Computed values

trisodium trithioarsenite (Na$_{3}$AsS$_{3}$) [P2$_{1}$3, cubic], point defect Na$_{\mathrm{As}}$, growth conditions giving the lowest defect formation energy / r²SCAN with HSE06 band edges / formation energy with Fermi level at valence band top (charge +2) -0.86 eV / formation energy with Fermi level at valence band top (charge +1) 0.35 eV / formation energy with Fermi level at valence band top (charge 0) 1.22 eV / formation energy with Fermi level at valence band top (charge -1) 2.56 eV / formation energy with Fermi level at valence band top (charge -2) 4.60 eV
Na3As [P63/mmc], interstitial H, in the growth that favours it most / r²SCAN with HSE06 band edges / formation energy with Fermi level at valence band top (charge +1) 0.36 eV / formation energy with Fermi level at valence band top (charge 0) 1.09 eV / formation energy with Fermi level at valence band top (charge -1) 2.05 eV
zinc selenite (ZnSeO$_{3}$) [Pnma, orthorhombic], point defect C$_{\mathrm{O}}$, 8d (0.19, 0.08, 0.37), at the defect's most favourable chemical potentials / r²SCAN with HSE06 band edges (remark: further charges may be stable) / formation energy with Fermi level at valence band top (charge +2) 2.99 eV / formation energy with Fermi level at valence band top (charge +1) 5.22 eV / formation energy with Fermi level at valence band top (charge 0) 7.35 eV / formation energy with Fermi level at valence band top (charge -1) 9.63 eV
Mg2SeS [P3m1], Se on S's site, in the growth that favours it most / r²SCAN with HSE06 band edges (remark: Its formation energy is below zero at every Fermi level, so either the crystal takes up this defect in bulk, or a competing phase that would limit it isn't listed) / formation energy with Fermi level at valence band top (charge +2) 0.42 eV / formation energy with Fermi level at valence band top (charge +1) -0.44 eV / formation energy with Fermi level at valence band top (charge 0) -0.11 eV
Sr$_{3}$ScP$_{3}$ [P2$_{1}$/c, monoclinic], point defect O$_{\mathrm{P}}$, crystallographic site 4e at (0.38, 0.08, 0.66), synthesis conditions most favoring the defect / r²SCAN+rVV10 with HSE06 band edges / formation energy with Fermi level at valence band top (charge +1) -0.50 eV / formation energy with Fermi level at valence band top (charge 0) 1.44 eV
MgTa2O6 [P42/mnm], Al on Mg's site, in the growth that favours it most / r²SCAN with HSE06 band edges (remark: further charges may be stable) / formation energy with Fermi level at valence band top (charge +1) -3.40 eV / formation energy with Fermi level at valence band top (charge 0) 0.42 eV
Be2C [Fm-3m], Be vacancy, in the growth that favours it most / r²SCAN with HSE06 band edges / formation energy with Fermi level at valence band top (charge 0) 2.47 eV / formation energy with Fermi level at valence band top (charge -1) 2.52 eV / formation energy with Fermi level at valence band top (charge -2) 2.71 eV
ZnRhF5 [C2/c], O on F's site, site 4e at 0 0.12 0.25, in the growth that favours it most / r²SCAN with HSE06 band edges (remark: further charges may be stable) / formation energy with Fermi level at valence band top (charge 0) -0.08 eV / formation energy with Fermi level at valence band top (charge -1) 2.32 eV